| formula | space group | method | result |
|---|---|---|---|
| LiTi2Al3 | Cmmm | DFT-PBEsol | unit cell volume 185.9 Å³; number of atoms in the cell 12; volume per atom 15.49 Å³ |
| BeCN2 | R-3m | DFT-r2SCAN | unit cell volume (hexagonal axes, Z = 3) 154.7 Å³; volume per atom 12.89 Å³ |
| NaLiTaNbO6 | R3 | MACE-MPA-0 (machine-learned potential) | cell volume V (hexagonal axes, 30 atoms) 354.9 Å³ |
| Ti2CS | P63/mmc | revPBE | volume of the conventional unit cell 101.6 Å³; number of formula units Z 2; volume per atom 12.70 Å³ |
| TiGe2 | Immm | PET-OMAD-S (machine-learned potential) | unit cell volume 93.87 Å³; number of formula units Z 2 |
| Ba2FeReO6 | I4/mmm | PBE+U | conventional cell volume 276.4 Å³; number of formula units Z 2 |
| HoIr | Pm-3m | DFT-PBEsol | cell volume 37.96 Å³; number of atoms in the cell 2 |
| Cs2MnS2 | Ibam | DFT-PBE | volume of the conventional unit cell 665.6 Å³; number of atoms in the cell 20 |
| Co5SnAs2 | Immm | r2SCAN+rVV10 | unit cell volume (16 atoms) 210.9 Å³ |
| MgS | P63mc | DFT-PBEsol | conventional cell volume 180.4 Å³; number of formula units Z 4 |
| Be16Ge8Si8BiP31 | P1 | r2SCANh | volume of the unit cell 1105 Å³; number of atoms in the cell 64 |
| La3AlO | Cmcm | DFT-PBEsol | conventional cell volume (20 atoms) 493.0 Å³ |
| C4H7K3O12P2 | P-1 | r2SCAN+rVV10 | volume of the unit cell (56 atoms) 667.5 Å³ |
| Nb5Ta | P-62m | r2SCAN-L | unit cell volume (Z = 1) 111.9 Å³ |
| BaPtCdSn2 | Imm2 | optB88-vdW | volume of the unit cell 285.0 Å³; number of atoms in the cell 10 |
| Tl2MnSiS4 | I-42m | SevenNet-l3i5 (machine-learned potential) | volume of the conventional unit cell 399.2 Å³; number of atoms in the cell 16 |
| Sm6WO12 | R-3 | DFT-r2SCAN | volume of the unit cell (hexagonal axes, 57 atoms) 828.8 Å³ |
| NaGaSi2O6 clinopyroxene | - | PET-OMAD-S (machine-learned potential) | cell volume V 422.7 Å³; number of atoms in the cell 40; volume per atom 10.57 Å³ |
| HfZr3W4Ag4 | I4mm | PET-OMat-S (machine-learned potential) | unit-cell volume (24 atoms) 441.7 Å³ |
| Rh2In3 | P-3m1 | DFT-PBEsol | cell volume (5 atoms) 94.34 Å³ |
| Sn2PbSi | R3m | DFT-PBE | unit cell volume (hexagonal axes, 12 atoms) 407.2 Å³; volume per atom 33.93 Å³ |
| In7GaSb8 | P-4m2 | DFT-r2SCAN | cell volume V 551.3 Å³; number of atoms in the cell 16; volume per atom 34.45 Å³ |
| MnFe2CoB4 | Imm2 | DFT-r2SCAN | unit cell volume (Z = 2) 129.1 Å³ |
| Ca2Mg3Hg3Sb | P63/mcm | DFT-r2SCAN | conventional cell volume 481.5 Å³; number of atoms in the cell 18 |